DFT results

crystal  symmetry  case  theory  remark  result
LiTaO3  Fd-3m  -  DFT-r2SCAN  -  directionally averaged hole effective mass (harmonic mean) 1.308 m_e
Ca3Sn2PbSe6  C2/m  -  DFT-HSE06  doubtful: the gap is so narrow that the bands may be inverted  directionally averaged hole effective mass (harmonic mean) 0.056 m_e
RbLiCuAs  P2_1/m  (001) plane strained biaxially by +3%  GLLB-SC  -  directionally averaged hole effective mass (harmonic mean) 1.191 m_e
PbMg4Se5  Imm2  -  HLE17  doubtful  directionally averaged hole effective mass (harmonic mean) 3.834 m_e
H6InGaN2F6  Cm  +2% biaxial strain in the (001) plane  DFT-PBEsol  doubtful  directionally averaged hole effective mass (harmonic mean) 4.352 m_e
B7N4P3  I-4m2  +3% uniaxial strain along [100], other dimensions held  DFT-r2SCAN  -  directionally averaged hole effective mass (harmonic mean) 0.343 m_e; strain energy per atom 11.99 meV atom⁻¹; tension-positive uniaxial stress 15.63 GPa
C3H4I2O2  P2_1/c  at 0.5 gigapascals  rVV10  -  directionally averaged hole effective mass (harmonic mean) 1.783 m_e
Sn2HgZnS4  Cm  -  DFT (LDA)  -  directionally averaged hole effective mass (harmonic mean) 0.664 m_e
MgCd4S2Se3  R3m  -  DFT-r2SCAN  -  directionally averaged hole effective mass (harmonic mean) 0.345 m_e
CuAlSTe  I2_12_12_1  -  DFT-r2SCAN  -  directionally averaged hole effective mass (harmonic mean) 0.416 m_e
YBr3  Pmmn  -  DFT-PBEsol  doubtful  directionally averaged hole effective mass (harmonic mean) 1.482 m_e
C30H12O4  P-1  at 6 gigapascals  non-SCC DFTB+LJ (tight binding)  doubtful  directionally averaged hole effective mass (harmonic mean) 2.635 m_e
TiSnPtS6  R3  two-dimensional crystal, 2-layer slab  DFT (LDA)  -  directionally averaged hole effective mass (harmonic mean) 0.469 m_e
CaAl2C2  P-3m1  -  DFT-r2SCAN  -  directionally averaged hole effective mass (harmonic mean) 0.476 m_e
Sn4SSe2Te  R3m  -  DFT-r2SCAN  doubtful: the gap is so narrow that the bands may be inverted  directionally averaged hole effective mass (harmonic mean) 0.300 m_e
Sn2Pt2S4TeSe3  Cm  -  rev-vdW-DF2  doubtful  directionally averaged hole effective mass (harmonic mean) 0.611 m_e